Calculated properties

HfTaSe4 in P2/m by rev-vdW-DF2 => unit cell volume 140.2 Å³, number of atoms in the cell 6
SrLaAgSSe2 in Cmcm by DFT-HSE06 => unit cell volume (Z = 4) 635.4 Å³